Simulation summary

When 56Ta₂O₅-30Nb₂O₅-14Bi₂O₃ glass (mol%) is calculated with r²SCAN+rVV10 (remark: a learned potential made the glass), the Cahill-Pohl minimum thermal conductivity at 300 K is 0.70 W/(m K), the Cahill-Pohl minimum thermal conductivity at high temperature is 0.74 W/(m K), the longitudinal speed of sound is 3.79 km/s and the transverse speed of sound is 2.08 km/s.